DFT results

HSE06 + spin-orbit coupling gives holes in Na$_{3}$Ir(NO$_{2}$)$_{6}$ (sodium hexanitroiridate(III)) (space group R$\bar{3}$m, No. 166) a Seebeck coefficient at 600 K (doping 1e+18 per cm³) of 777 μV/K, a Seebeck coefficient at 600 K (doping 1e+19 per cm³) of 579 μV/K, a Seebeck coefficient at 600 K (doping 1e+20 per cm³) of 381 μV/K and a Seebeck coefficient at 600 K (doping 1e+21 per cm³) of 183 μV/K. HSE06 + spin-orbit coupling gives conduction electrons in Cs$_{2}$P$_{3}$ (space group Fmmm, No. 69) a Seebeck coefficient at 600 K (doping 1e+18 per cm³) of -642 μV/K, a Seebeck coefficient at 600 K (doping 1e+19 per cm³) of -445 μV/K, a Seebeck coefficient at 600 K (doping 1e+20 per cm³) of -254 μV/K and a Seebeck coefficient at 600 K (doping 1e+21 per cm³) of -88 μV/K. r2SCAN + spin-orbit coupling predicts that holes in GeS$_{2}$ (germanium disulfide) (space group I$\bar{4}$2d, No. 122) has a Seebeck coefficient at 600 K (doping 1e+18 per cm³) of 784 μV/K, a Seebeck coefficient at 600 K (doping 1e+19 per cm³) of 586 μV/K, a Seebeck coefficient at 600 K (doping 1e+20 per cm³) of 390 μV/K and a Seebeck coefficient at 600 K (doping 1e+21 per cm³) of 203 μV/K. r2SCAN + spin-orbit coupling predicts that conduction electrons in Ba$_{5}$Cd$_{2}$Sb$_{4}$O$_{2}$ (space group C2/m, No. 12) (remark: The undoped crystal's own electrons and holes change the coefficient by 10 μV/K or more up to 10¹⁸ per cm³ at 300 K, up to 10¹⁹ at 600 K and up to 10²⁰ at 900 K, and the second set's often at heavier doping and lower temperature too. Those values hang on the gap, and on giving electrons and holes the same relaxation time. r2SCAN usually makes a gap too narrow. HSE06 gives these bands a gap of 0.37 eV) has a Seebeck coefficient at 600 K (doping 1e+18 per cm³) of -86 μV/K, a Seebeck coefficient at 600 K (doping 1e+19 per cm³) of -159 μV/K and a Seebeck coefficient at 600 K (doping 1e+20 per cm³) of -142 μV/K. r2SCAN + spin-orbit coupling predicts that holes in AuNb(PO$_{4}$)$_{2}$ (space group C2/m, No. 12) (remark: The undoped crystal's own electrons and holes change the coefficient by 10 μV/K or more up to 10¹⁹ per cm³ at 900 K, and the second set's often at heavier doping and lower temperature too. Those values hang on the gap, and on giving electrons and holes the same relaxation time. r2SCAN usually makes a gap too narrow. HSE06 gives these bands a gap of 2.25 eV; The holes are so heavy that they may hop rather than move in bands, which the calculation assumes) has a Seebeck coefficient at 600 K (doping 1e+18 per cm³) of 784 μV/K, a Seebeck coefficient at 600 K (doping 1e+19 per cm³) of 585 μV/K, a Seebeck coefficient at 600 K (doping 1e+20 per cm³) of 386 μV/K and a Seebeck coefficient at 600 K (doping 1e+21 per cm³) of 182 μV/K. r2SCAN + spin-orbit coupling predicts that conduction electrons in Sr$_{2}$CaAsN (space group Imma, No. 74) (remark: The undoped crystal's own electrons and holes change the coefficient by 10 μV/K or more up to 10¹⁸ per cm³ at 900 K, and the second set's often at heavier doping and lower temperature too. Those values hang on the gap, and on giving electrons and holes the same relaxation time. r2SCAN usually makes a gap too narrow. HSE06 gives these bands a gap of 1.09 eV) has a Seebeck coefficient at 600 K (doping 1e+18 per cm³) of -421 μV/K, a Seebeck coefficient at 600 K (doping 1e+19 per cm³) of -232 μV/K and a Seebeck coefficient at 600 K (doping 1e+20 per cm³) of -96 μV/K. r2SCAN + spin-orbit coupling gives holes in β-potassium ditelluride (remark: The undoped crystal's own electrons and holes change the coefficient by 10 μV/K or more up to 10¹⁹ per cm³ at 900 K, and the second set's often at heavier doping and lower temperature too. Those values hang on the gap, and on giving electrons and holes the same relaxation time. r2SCAN usually makes a gap too narrow. HSE06 gives these bands a gap of 1.19 eV) a Seebeck coefficient at 600 K (doping 1e+18 per cm³) of 535 μV/K, a Seebeck coefficient at 600 K (doping 1e+19 per cm³) of 342 μV/K and a Seebeck coefficient at 600 K (doping 1e+20 per cm³) of 163 μV/K. r2SCAN + spin-orbit coupling gives conduction electrons in ilmenite-type TiSnO$_{3}$ (space group R$\bar{3}$, No. 148) (remark: The undoped crystal's own electrons and holes change the coefficient by 10 μV/K or more up to 10¹⁸ per cm³ at 900 K, and the second set's often at heavier doping and lower temperature too. Those values hang on the gap, and on giving electrons and holes the same relaxation time. r2SCAN usually makes a gap too narrow. HSE06 gives these bands a gap of 1.88 eV) a Seebeck coefficient at 600 K (doping 1e+18 per cm³) of -793 μV/K, a Seebeck coefficient at 600 K (doping 1e+19 per cm³) of -594 μV/K, a Seebeck coefficient at 600 K (doping 1e+20 per cm³) of -396 μV/K and a Seebeck coefficient at 600 K (doping 1e+21 per cm³) of -196 μV/K. HSE06 + spin-orbit coupling gives holes in CuAlZrS$_{4}$ (space group Imma, No. 74) a Seebeck coefficient at 600 K (doping 1e+18 per cm³) of 651 μV/K, a Seebeck coefficient at 600 K (doping 1e+19 per cm³) of 454 μV/K, a Seebeck coefficient at 600 K (doping 1e+20 per cm³) of 261 μV/K and a Seebeck coefficient at 600 K (doping 1e+21 per cm³) of 97 μV/K. r2SCAN + spin-orbit coupling gives holes in CuAlSeS (space group Cc, No. 9) a Seebeck coefficient at 600 K (doping 1e+18 per cm³) of 654 μV/K, a Seebeck coefficient at 600 K (doping 1e+19 per cm³) of 457 μV/K, a Seebeck coefficient at 600 K (doping 1e+20 per cm³) of 272 μV/K and a Seebeck coefficient at 600 K (doping 1e+21 per cm³) of 142 μV/K. r2SCAN + spin-orbit coupling predicts that conduction electrons in Cs$_{3}$ZnCl$_{5}$ (space group I4/mcm, No. 140) has a Seebeck coefficient at 600 K (doping 1e+18 per cm³) of -484 μV/K, a Seebeck coefficient at 600 K (doping 1e+19 per cm³) of -289 μV/K and a Seebeck coefficient at 600 K (doping 1e+20 per cm³) of -118 μV/K. HSE06 + spin-orbit coupling predicts that conduction electrons in AgBiO$_{2}$ (space group P2$_{1}$/m, No. 11) has a Seebeck coefficient at 600 K (doping 1e+18 per cm³) of -494 μV/K, a Seebeck coefficient at 600 K (doping 1e+19 per cm³) of -299 μV/K and a Seebeck coefficient at 600 K (doping 1e+20 per cm³) of -126 μV/K. r2SCAN + spin-orbit coupling predicts that holes in SrC$_{2}$O$_{4}$·H$_{2}$O (space group P$\bar{1}$, No. 2) (remark: The holes are so heavy that they may hop rather than move in bands, which the calculation assumes) has a Seebeck coefficient at 600 K (doping 1e+18 per cm³) of 820 μV/K, a Seebeck coefficient at 600 K (doping 1e+19 per cm³) of 622 μV/K, a Seebeck coefficient at 600 K (doping 1e+20 per cm³) of 423 μV/K and a Seebeck coefficient at 600 K (doping 1e+21 per cm³) of 225 μV/K. r2SCAN + spin-orbit coupling predicts that holes in Li7Sn2 (space group Cmmm) (remark: The undoped crystal's own electrons and holes change the coefficient by 10 μV/K or more up to 10²⁰ per cm³ at 300 K, up to 10²¹ at 600 K and up to 10²¹ at 900 K, and the second set's often at heavier doping and lower temperature too. Those values, of which some even have their sign reversed, hang on the overlap, and on giving electrons and holes the same relaxation time. r2SCAN can close a real gap. HSE06 gives these bands no gap) has a Seebeck coefficient at 600 K (doping 1e+18 per cm³) of -10 μV/K, a Seebeck coefficient at 600 K (doping 1e+19 per cm³) of -10 μV/K, a Seebeck coefficient at 600 K (doping 1e+20 per cm³) of -9 μV/K and a Seebeck coefficient at 600 K (doping 1e+21 per cm³) of -1 μV/K. r2SCAN + spin-orbit coupling gives conduction electrons in Bi$_{2}$TiO$_{5}$ (space group Pnma, No. 62) a Seebeck coefficient at 600 K (doping 1e+18 per cm³) of -718 μV/K, a Seebeck coefficient at 600 K (doping 1e+19 per cm³) of -520 μV/K, a Seebeck coefficient at 600 K (doping 1e+20 per cm³) of -322 μV/K and a Seebeck coefficient at 600 K (doping 1e+21 per cm³) of -133 μV/K. HSE06 + spin-orbit coupling predicts that holes in La$_{2}$Ti$_{2}$SiO$_{9}$ (space group C2/m, No. 12) has a Seebeck coefficient at 600 K (doping 1e+18 per cm³) of 739 μV/K, a Seebeck coefficient at 600 K (doping 1e+19 per cm³) of 540 μV/K, a Seebeck coefficient at 600 K (doping 1e+20 per cm³) of 342 μV/K and a Seebeck coefficient at 600 K (doping 1e+21 per cm³) of 150 μV/K. r2SCAN + spin-orbit coupling gives conduction electrons in cubic perovskite barium zirconate a Seebeck coefficient at 600 K (doping 1e+18 per cm³) of -634 μV/K, a Seebeck coefficient at 600 K (doping 1e+19 per cm³) of -436 μV/K, a Seebeck coefficient at 600 K (doping 1e+20 per cm³) of -247 μV/K and a Seebeck coefficient at 600 K (doping 1e+21 per cm³) of -98 μV/K. r2SCAN + spin-orbit coupling gives holes in TlSb$_{4}$F$_{13}$ (space group I$\bar{4}$, No. 82) (remark: The holes are so heavy that they may hop rather than move in bands, which the calculation assumes) a Seebeck coefficient at 600 K (doping 1e+18 per cm³) of 764 μV/K, a Seebeck coefficient at 600 K (doping 1e+19 per cm³) of 566 μV/K, a Seebeck coefficient at 600 K (doping 1e+20 per cm³) of 367 μV/K and a Seebeck coefficient at 600 K (doping 1e+21 per cm³) of 166 μV/K. DFT-HSE06 gives holes in rhombohedral erbium oxyfluoride a Seebeck coefficient at 600 K (doping 1e+18 per cm³) of 781 μV/K, a Seebeck coefficient at 600 K (doping 1e+19 per cm³) of 583 μV/K, a Seebeck coefficient at 600 K (doping 1e+20 per cm³) of 384 μV/K and a Seebeck coefficient at 600 K (doping 1e+21 per cm³) of 187 μV/K. r2SCAN + spin-orbit coupling predicts that holes in Ca4O3F2 (space group C2/m) has a Seebeck coefficient at 600 K (doping 1e+18 per cm³) of 762 μV/K, a Seebeck coefficient at 600 K (doping 1e+19 per cm³) of 564 μV/K, a Seebeck coefficient at 600 K (doping 1e+20 per cm³) of 367 μV/K and a Seebeck coefficient at 600 K (doping 1e+21 per cm³) of 179 μV/K. r2SCAN + spin-orbit coupling predicts that holes in beta-KBiSe$_{2}$ (remark: The undoped crystal's own electrons and holes change the coefficient by 10 μV/K or more up to 10¹⁹ per cm³ at 900 K, and the second set's often at heavier doping and lower temperature too. Those values, of which some even have their sign reversed, hang on the gap, and on giving electrons and holes the same relaxation time. r2SCAN usually makes a gap too narrow. HSE06 gives these bands a gap of 1.17 eV) has a Seebeck coefficient at 600 K (doping 1e+18 per cm³) of 812 μV/K, a Seebeck coefficient at 600 K (doping 1e+19 per cm³) of 616 μV/K, a Seebeck coefficient at 600 K (doping 1e+20 per cm³) of 418 μV/K and a Seebeck coefficient at 600 K (doping 1e+21 per cm³) of 219 μV/K. r2SCAN + spin-orbit coupling predicts that holes in BaYCuTeSe$_{2}$ (space group Cmcm, No. 63) (remark: The undoped crystal's own electrons and holes change the coefficient by 10 μV/K or more up to 10¹⁸ per cm³ at 900 K, and the second set's often at heavier doping and lower temperature too. Those values hang on the gap, and on giving electrons and holes the same relaxation time. r2SCAN usually makes a gap too narrow. HSE06 gives these bands a gap of 1.32 eV) has a Seebeck coefficient at 600 K (doping 1e+18 per cm³) of 549 μV/K, a Seebeck coefficient at 600 K (doping 1e+19 per cm³) of 353 μV/K, a Seebeck coefficient at 600 K (doping 1e+20 per cm³) of 176 μV/K and a Seebeck coefficient at 600 K (doping 1e+21 per cm³) of 60 μV/K. HSE06 + spin-orbit coupling gives holes in ZrP$_{2}$Se$_{6}$ (space group R3, No. 146) a Seebeck coefficient at 600 K (doping 1e+18 per cm³) of 722 μV/K, a Seebeck coefficient at 600 K (doping 1e+19 per cm³) of 524 μV/K, a Seebeck coefficient at 600 K (doping 1e+20 per cm³) of 326 μV/K and a Seebeck coefficient at 600 K (doping 1e+21 per cm³) of 133 μV/K. HSE06 + spin-orbit coupling predicts that holes in NaHF$_{2}$ (sodium bifluoride) (space group I4/mcm, No. 140) has a Seebeck coefficient at 600 K (doping 1e+18 per cm³) of 915 μV/K, a Seebeck coefficient at 600 K (doping 1e+19 per cm³) of 716 μV/K, a Seebeck coefficient at 600 K (doping 1e+20 per cm³) of 518 μV/K and a Seebeck coefficient at 600 K (doping 1e+21 per cm³) of 320 μV/K.